Compound, Symmetry, Functional, Result
SrPt2AlSn, "P4/nmm, no. 129", r²SCAN, N_4d(EF) of Sr in states/(eV·Sr atom) 0.52; N_5d(EF) of Pt in states/(eV·Pt atom) 0.38; N_3p(EF) of Al in states/(eV·Al atom) 0.70; N_5s(EF) of Sn in states/(eV·Sn atom) 0.059; N_5p(EF) of Sn in states/(eV·Sn atom) 0.51
K4Y3MnTe8, "R-3m, no. 166", r²SCAN+rVV10, N_4d(EF) of Y in states/(eV·Y atom) 0.059; N_3d(EF) of Mn in states/(eV·Mn atom) 0.40; N_5s(EF) of Te in states/(eV·Te atom) 0.005; N_5p(EF) of Te in states/(eV·Te atom) 0.37